{"formula": "Y3CuGeS7", "sg": "P63", "case": "Mn on Cu's site", "xc": "HSE06 hybrid DFT", "ε(2+/+) − Ev [eV]": 0.05, "Ec − ε(2+/+) [eV]": 2.81, "ε(+/3-) − Ev [eV]": 2.42, "Ec − ε(+/3-) [eV]": 0.44}
{"formula": "TeO₂ glass", "case": "interstitial Cl atom (Clᵢ), mean value for the sites sampled", "xc": "HSE06 hybrid DFT", "remark": "this method failed its lab check; a learned potential made the glass; the carrier often lies away from the defect", "ε(+/0) − Ev [eV]": 2.00, "Ec − ε(+/0) [eV]": 1.92, "ε(+/-) − Ev [eV]": 1.29, "Ec − ε(+/-) [eV]": 2.63}
{"formula": "SiO₂ glass", "case": "interstitial Zn atom (Znᵢ), mean value for the sites sampled", "xc": "HSE06 hybrid DFT", "remark": "this method failed its lab check; a learned potential made the glass; HSE06 spreads holes too much in silica", "ε(2+/+) − Ev [eV]": 2.86, "Ec − ε(2+/+) [eV]": 4.64, "ε(+/0) − Ev [eV]": 3.41, "Ec − ε(+/0) [eV]": 4.08}
{"formula": "Y₂O₂Te", "sg": "I4/mmm, tetragonal", "case": "interstitial H atom (Hᵢ)", "xc": "HSE06 hybrid DFT", "ε(+/-) − Ev [eV]": 0.53, "Ec − ε(+/-) [eV]": 1.12}
{"formula": "Mg2ZnO3", "sg": "Cmc21", "case": "Li on Mg's site", "xc": "HSE06 hybrid DFT", "remark": "further charges may be stable", "ε(0/-) − Ev [eV]": 0.92, "Ec − ε(0/-) [eV]": 3.38}
{"formula": "AlLiGe", "sg": "F-43m, cubic", "case": "Al-on-Ge antisite defect (Al_Ge)", "xc": "HSE06 hybrid DFT", "ε(0/-) − Ev [eV]": 0.02, "Ec − ε(0/-) [eV]": 0.40}
{"formula": "ZnAgNaF₄", "sg": "Imma, orthorhombic", "case": "F vacancy defect (Vac_F), Wyckoff position 8i (0.23, 0.25, 0.04)", "xc": "HSE06 hybrid DFT", "ε(+/-) − Ev [eV]": 3.19, "Ec − ε(+/-) [eV]": 0.59}
{"formula": "Mg₂GeO₄", "sg": "Pnma, orthorhombic", "case": "O vacancy defect (Vac_O), Wyckoff 8d, x = 0.16, y = 0.52, z = 0.27", "xc": "r2SCAN with HSE06 band edges", "remark": "further charges may be stable", "ε(2+/0) − Ev [eV]": 2.50, "Ec − ε(2+/0) [eV]": 2.97}
{"formula": "rutile GeO₂", "sg": "P4₂/mnm, tetragonal", "case": "N on the O site paired with As on the Ge site (N_O–As_Ge)", "xc": "HSE06 hybrid DFT", "remark": "As_Ge–N_O(+6) may not be converged; As_Ge–N_O(+4) has rearranged away from the named sites; As_Ge–N_O(+4) may not be converged; the host may rearrange around As_Ge–N_O(+6)", "ε(6+/4+) − Ev [eV]": 0.08, "Ec − ε(6+/4+) [eV]": 3.66}
{"formula": "monoclinic Mg3TeSe2", "sg": "Cc", "case": "samarium on the magnesium site, site 4a at 0.03 0.24 0.5", "xc": "r2SCAN+rVV10 with HSE06 band edges", "remark": "further charges may be stable; 4f levels left out", "ε(+/0) − Ev [eV]": 2.66, "Ec − ε(+/0) [eV]": 0.59}
{"formula": "GeS₂", "sg": "P4₂/nmc, tetragonal", "case": "Yb on the Ge site (Yb_Ge)", "xc": "r2SCAN+rVV10 with HSE06 band edges", "remark": "further charges may be stable", "ε(0/-) − Ev [eV]": 0.72, "Ec − ε(0/-) [eV]": 1.54, "ε(-/2-) − Ev [eV]": 2.24, "Ec − ε(-/2-) [eV]": 0.02}
{"formula": "tetragonal rutile SnO₂", "case": "Ru on the Sn site (Ru_Sn)", "xc": "HSE06 hybrid DFT", "remark": "further charges may be stable", "ε(+/0) − Ev [eV]": 1.27, "Ec − ε(+/0) [eV]": 1.57}
{"formula": "K3VO3S", "sg": "P21/m", "case": "Ba on K's site, site 2e at 0.26 0.25 0.5", "xc": "HSE06 hybrid DFT", "remark": "further charges may be stable", "ε(+/0) − Ev [eV]": 3.52, "Ec − ε(+/0) [eV]": 0.81}
{"formula": "hexagonal Mg₃BN₃", "case": "Si on the B site (Si_B)", "xc": "r2SCAN with HSE06 band edges", "ε(+/0) − Ev [eV]": 0.53, "Ec − ε(+/0) [eV]": 2.01, "ε(0/-) − Ev [eV]": 1.51, "Ec − ε(0/-) [eV]": 1.02}
{"formula": "TaZnO₃F", "sg": "P-1, triclinic", "case": "S on the F site (S_F)", "xc": "HSE06 hybrid DFT", "remark": "further charges may be stable", "ε(3+/+) − Ev [eV]": 2.63, "Ec − ε(3+/+) [eV]": 3.35, "ε(+/0) − Ev [eV]": 2.70, "Ec − ε(+/0) [eV]": 3.27, "ε(0/-) − Ev [eV]": 2.71, "Ec − ε(0/-) [eV]": 3.26}
{"formula": "HfAgCsTe₃", "sg": "P2₁/m, monoclinic", "case": "Ag vacancy defect (Vac_Ag)", "xc": "HSE06 hybrid DFT", "ε(0/-) − Ev [eV]": 0.03, "Ec − ε(0/-) [eV]": 0.74}